Calculated properties

## Sr₃MgIrO₆ [R-3c, no. 167]
DFT (r2SCAN) results
unit cell volume (hexagonal axes): 893.6 Å³
number of formula units Z: 6

## Hf₃Zr₃As₃P₂N [Cm, no. 8]
PET-OMAD-S (machine-learned potential) results
cell volume V (Z = 2): 421.3 Å³
volume per atom: 17.55 Å³

## P2Te2O9 [Cc]
DFT (r2SCAN) results
volume of the unit cell (52 atoms): 683.8 Å³

## Hf₂N₂Te [Cmc2₁, no. 36]
hybrid DFT (HSE06) results
volume of the unit cell (Z = 4): 441.8 Å³
volume per atom: 22.09 Å³